r2SCAN meta-GGA predicts that Hf4Co7Si6 (Im-3m) has an elastic constant C11 of 337 GPa, an elastic constant C12 of 132 GPa and an elastic constant C44 of 155 GPa.
r2SCAN meta-GGA predicts that MnSn₄ intermetallic (No. 139) has an elastic constant C11 of 87.7 GPa, an elastic constant C12 of 42.3 GPa, an elastic constant C13 of 32.8 GPa, an elastic constant C33 of 96.1 GPa, an elastic constant C44 of 20.1 GPa and an elastic constant C66 of 35.6 GPa.
r2SCAN meta-GGA predicts that Au6Zn8Ga (R-3) has an elastic constant C11 of 150 GPa, an elastic constant C12 of 91.0 GPa, an elastic constant C13 of 85.5 GPa, an elastic constant C33 of 171 GPa, an elastic constant C44 of 26.2 GPa and an elastic constant C14 of 0.2 GPa.
r2SCAN meta-GGA gives the hafnium zirconium nitride Hf₅ZrN₅ (No. 12) an elastic constant C46 of 2.1 GPa.
r2SCAN+rVV10 and r2SCAN predicts that BiSb₃Te₆ (No. 8) has an elastic constant C46 of 9.7 GPa.
r2SCAN meta-GGA gives Zr₂TiRh₂In₃ intermetallic (No. 38) an elastic constant C44 of 53.9 GPa, an elastic constant C55 of 64.7 GPa and an elastic constant C66 of 63.4 GPa.
r2SCAN meta-GGA gives Hf₄NiPt₃ intermetallic (No. 6) an elastic constant C44 of 79.8 GPa, an elastic constant C55 of 35.5 GPa, an elastic constant C66 of 85.3 GPa, an elastic constant C15 of -1.6 GPa, an elastic constant C25 of 3.9 GPa and an elastic constant C35 of -5.5 GPa.
r2SCAN+U predicts that the cesium vanadium fluoride CsVF₄ (No. 13) has an elastic constant C44 of 19.4 GPa, an elastic constant C55 of 19.6 GPa, an elastic constant C66 of 19.9 GPa, an elastic constant C15 of 0.7 GPa, an elastic constant C25 of -0.7 GPa and an elastic constant C35 of 1.1 GPa.
r2SCAN meta-GGA predicts that Zr₃BBi (No. 63) has an elastic constant C11 of 204 GPa, an elastic constant C12 of 85.8 GPa, an elastic constant C13 of 70.7 GPa, an elastic constant C22 of 150 GPa, an elastic constant C23 of 78.7 GPa and an elastic constant C33 of 256 GPa.
r2SCAN meta-GGA gives Ca₄Pd₃ intermetallic (No. 166) an elastic constant C11 of 72.5 GPa, an elastic constant C12 of 33.2 GPa, an elastic constant C13 of 34.2 GPa, an elastic constant C33 of 64.3 GPa, an elastic constant C44 of 25.9 GPa and an elastic constant C14 of 6.8 GPa.
r2SCAN meta-GGA predicts that Na₂CaP₂O₇ (No. 2) has an elastic constant C11 of 100 GPa, an elastic constant C12 of 29.9 GPa, an elastic constant C13 of 29.3 GPa, an elastic constant C22 of 82.2 GPa, an elastic constant C23 of 24.0 GPa and an elastic constant C33 of 106 GPa.
r2SCAN+U predicts that the chromium rhodium tungsten oxide Cr₂RhWO₈ (No. 65) has an elastic constant C44 of 115 GPa, an elastic constant C55 of 119 GPa and an elastic constant C66 of 42.4 GPa.
r2SCAN meta-GGA gives Sr₂TmSbO₆ (No. 14) an elastic constant C46 of 4.4 GPa.
r2SCAN meta-GGA predicts that Pt2CuGa (P4/mmm) has an elastic constant C11 of 306 GPa, an elastic constant C12 of 166 GPa, an elastic constant C13 of 177 GPa, an elastic constant C33 of 267 GPa, an elastic constant C44 of 85.5 GPa and an elastic constant C66 of 114 GPa.
r2SCAN meta-GGA predicts that PrZn (Pm-3m) has an elastic constant C11 of 80.6 GPa, an elastic constant C12 of 41.6 GPa and an elastic constant C44 of 37.5 GPa.
r2SCAN meta-GGA predicts that CeIrGe (Pnma) has an elastic constant C11 of 152 GPa, an elastic constant C12 of 76.7 GPa, an elastic constant C13 of 97.6 GPa, an elastic constant C22 of 192 GPa, an elastic constant C23 of 135 GPa and an elastic constant C33 of 198 GPa.